Calculated properties

TiS$_{2}$(0001) [P$\bar{3}$m1] on C(100) [Fd$\bar{3}$m], coincidence cell 3 / r2SCAN+rVV10 / shortest interfacial contact distance 1.74 angstrom
Ga(001) [Cmce] on WO$_{3}$(001) [P4/nmm] / r2SCAN+rVV10 / shortest interfacial contact distance 1.94 angstrom / interface dipole Δ -1.91 eV
NbP(101) [I4$_{1}$md] on AgCu$_{2}$PS$_{4}$(110) [Pmn2$_{1}$] / r2SCAN+rVV10 / shortest interfacial contact distance 2.19 angstrom / interface dipole Δ -0.50 eV
Pnma Cr3C2(001) on I41/a BaWO4(001) / r2SCAN+rVV10 / shortest interfacial contact distance 1.97 angstrom / interface dipole Δ 1.28 eV
TaN(10$\bar{1}$0) [P$\bar{6}$2m] on BaAu$_{2}$O$_{4}$(110) [I4$_{1}$/a] / r2SCAN+rVV10 / shortest interfacial contact distance 1.81 angstrom / interface dipole Δ -0.72 eV
Pd(111) [Fm$\bar{3}$m] on Bi$_{2}$Te$_{3}$(0001) [R$\bar{3}$m] / r2SCAN+rVV10 / shortest interfacial contact distance 2.56 angstrom
HfN(100) [Fm$\bar{3}$m] on Lu$_{2}$Si$_{2}$O$_{7}$(110) [C2/m], coincidence cell 2 / r2SCAN+rVV10 / shortest interfacial contact distance 2.17 angstrom / interface dipole Δ -0.606 eV
Pm-3m NbRh3(110) on F-43m ZnS(110) / r2SCAN+rVV10 / shortest interfacial contact distance 2.40 angstrom / interface dipole Δ -0.987 eV
TiN(100) [Fm$\bar{3}$m] on CuBSe$_{2}$(110) [I$\bar{4}$2d] / r2SCAN+rVV10 / shortest interfacial contact distance 2.72 angstrom / interface dipole Δ -1.07 eV
Tm(0001) [P6$_{3}$/mmc] on HfGeTe$_{4}$(010) [Cmc2$_{1}$] / r2SCAN+rVV10 / shortest interfacial contact distance 2.76 angstrom / interface dipole Δ -0.79 eV
MoTe$_{2}$(001) [P2$_{1}$/m] on GeTe(11$\bar{2}$0) [R3m] / r2SCAN+rVV10 / shortest interfacial contact distance 3.47 angstrom / interface dipole Δ -0.05 eV
InGaSb$_{2}$(001) [P$\bar{4}$m2] [zincblende (100)] on InAs(100) [F$\bar{4}$3m], coincidence cell 3 / r2SCAN+rVV10 / shortest interfacial contact distance 2.49 angstrom
ZnGa$_{2}$O$_{4}$(100) [Fd$\bar{3}$m] on Ge(110) [Fd$\bar{3}$m], coincidence cell 3 / r2SCAN+rVV10 / shortest interfacial contact distance 1.80 angstrom / interface dipole Δ 0.866 eV
Pm-3m YPt3(110) on Cm InGa3N4(010) [wurtzite (11-20)] / r2SCAN+rVV10 / shortest interfacial contact distance 2.03 angstrom / interface dipole Δ 0.25 eV
PtSi(100) [Pnma] on PtP$_{2}$(100) [Pa$\bar{3}$] / r2SCAN+rVV10 / shortest interfacial contact distance 2.21 angstrom / interface dipole Δ -0.30 eV
LaMg$_{3}$(111) [Fm$\bar{3}$m] on BaO$_{2}$H$_{2}$(10$\bar{1}$) [P2$_{1}$/c] / r2SCAN+rVV10 / shortest interfacial contact distance 2.35 angstrom / interface dipole Δ 1.87 eV
Fm-3m Ir(111) on F-43m CdS(111)A / r2SCAN+rVV10 / shortest interfacial contact distance 2.24 angstrom / interface dipole Δ -0.0388 eV
Ta$_{3}$AlC$_{2}$(0001) [P6$_{3}$/mmc] on GaN(111)A [F$\bar{4}$3m] / r2SCAN+rVV10 / shortest interfacial contact distance 2.07 angstrom / interface dipole Δ -0.42 eV
Pm-3m BaZrO3(100) on Fd-3m Ge(100) / r2SCAN+rVV10 / shortest interfacial contact distance 2.02 angstrom / interface dipole Δ -4.03 eV
Ti$_{2}$AlN(0001) [P6$_{3}$/mmc] on BaHI(001) [P4/nmm] / r2SCAN+rVV10 / shortest interfacial contact distance 2.74 angstrom / interface dipole Δ 1.29 eV
F-43m AlP(100) on P-4m2 AlInAs2(001) [zincblende (100)] / r2SCAN+rVV10 / shortest interfacial contact distance 2.42 angstrom
P4/nmm LaCuOS(001) on Fmmm Rb2P3(011) / r2SCAN+rVV10 / shortest interfacial contact distance 2.21 angstrom
Fm-3m Pt(110) on Pnma LaAsTe(001) / r2SCAN+rVV10 / shortest interfacial contact distance 2.56 angstrom / interface dipole Δ 1.67 eV
FeP$_{2}$(101) [Pnnm] on Au$_{2}$O$_{3}$(110) [Fdd2] / r2SCAN+rVV10 / shortest interfacial contact distance 1.53 angstrom / interface dipole Δ -1.03 eV
HoS(100) [Fm$\bar{3}$m] on Ag$_{2}$SO$_{4}$(011) [Fddd] / r2SCAN+rVV10 / shortest interfacial contact distance 2.10 angstrom / interface dipole Δ -2.02 eV
P-62m TaN(10-11) on Cmce KO(111) / r2SCAN+rVV10 / shortest interfacial contact distance 1.92 angstrom / interface dipole Δ 2.41 eV
CaTi$_{2}$O$_{4}$(001) [Cmcm] on Ca$_{5}$P$_{3}$O$_{12}$F(10$\bar{1}$1) [P6$_{3}$/m] / r2SCAN+rVV10 / shortest interfacial contact distance 2.00 angstrom / interface dipole Δ 0.86 eV
P63/mmc CuS(0001) on P4/mmm MnPt(110) / r2SCAN+rVV10 / shortest interfacial contact distance 2.32 angstrom
GaN(10$\bar{1}$0) [P6$_{3}$mc] on SiC(111)B [F$\bar{4}$3m] / r2SCAN+rVV10 / shortest interfacial contact distance 1.61 angstrom
HfO$_{2}$(110) [Fm$\bar{3}$m] on CrSi$_{2}$(10$\bar{1}$0) [P6$_{2}$22] / r2SCAN+rVV10 / shortest interfacial contact distance 1.74 angstrom
Bi$_{2}$SiO$_{5}$(100) [Cmc2$_{1}$] on BiO$_{2}$(100) [C2/c] / r2SCAN+rVV10 / shortest interfacial contact distance 2.21 angstrom
Ta$_{4}$AlC$_{3}$(0001) [P6$_{3}$/mmc] on Lu$_{2}$Si$_{2}$O$_{7}$(110) [C2/m] / r2SCAN+rVV10 / shortest interfacial contact distance 2.16 angstrom / interface dipole Δ 1.78 eV